DFT results

At the PBEsol level, hexagonal LiFe$_6$In$_3$Sb$_3$ [P$\bar{6}$m2] shows a cell volume (13 atoms) of 210.3 Å³.
At the SevenNet-l3i5 (machine-learned potential) level, L12 VCo$_3$ shows a cell volume (4 atoms) of 43.45 Å³.
At the PBE+U level, tetragonal Ni$_7$O$_8$ [P4/mmm] shows a cell volume (Z = 1) of 149.7 Å³.
According to MACE-MPA-0 (machine-learned potential), BaMg5Au2 [Immm] has a cell volume (Z = 2) of 404.3 Å³ and a volume per atom of 25.27 Å³.
According to PET-OMat-S+D3(BJ) (machine-learned potential), rhombohedral Y$_2$In$_3$N$_5$ [R$\bar{3}$m] has a cell volume (hexagonal axes) of 401.0 Å³ and a number of atoms in the cell of 30.
According to HSE12+SOC, orthorhombic ordered Zr$_{0.5}$Ti$_{1.5}$N [Imma] has a cell volume (24 atoms) of 311.7 Å³.
At the r²SCAN level, cubic Mg$_4$Ni$_3$Pt$_9$ [Pm$\bar{3}$m] shows a cell volume (32 atoms) of 465.3 Å³.
At the r2SCAN+rVV10 level, tetragonal ordered Mg$_{0.25}$Cd$_{0.25}$Zn$_{0.5}$Se [I$\bar{4}$] shows a cell volume (16 atoms) of 395.2 Å³ and a volume per atom of 24.70 Å³.
At the LDA level, orthorhombic ScAlN$_2$ [Pna2$_1$] (remark: doubtful: it relaxed to a cell whose proportions differ from the given one's by over 8%) shows a cell volume of 182.0 Å³, a number of formula units Z of 4 and a volume per atom of 11.37 Å³.
At the r2SCANh level, monoclinic CaCu$_2$V$_2$O$_8$ [P2$_1$/c] shows a cell volume (Z = 4) of 672.4 Å³.
According to HSE06, tetragonal BaCa$_3$SiN$_4$ [I4$_1$/a] has a cell volume (144 atoms) of 2359 Å³ and a volume per atom of 16.38 Å³.
At the EAM (force field) level, Ti3Al [I4/mmm] shows a cell volume (Z = 2) of 137.5 Å³ and a volume per atom of 17.18 Å³.
At the r²SCAN level, MgAl4HfN6 [Cm] shows a cell volume (24 atoms) of 274.1 Å³ and a volume per atom of 11.42 Å³.
According to r²SCAN, orthorhombic KBaOs$_4$P$_4$ [Cmmm] has a cell volume of 402.4 Å³, a number of atoms in the cell of 20 and a volume per atom of 20.12 Å³.
At the LDA level, shandite-type Ni3Pb2Se2 [R-3m] shows a cell volume (hexagonal axes, Z = 3) of 364.8 Å³.
According to OFR2, delafossite LaCuO$_2$ [R$\bar{3}$m] has a cell volume (hexagonal axes, Z = 3) of 212.8 Å³.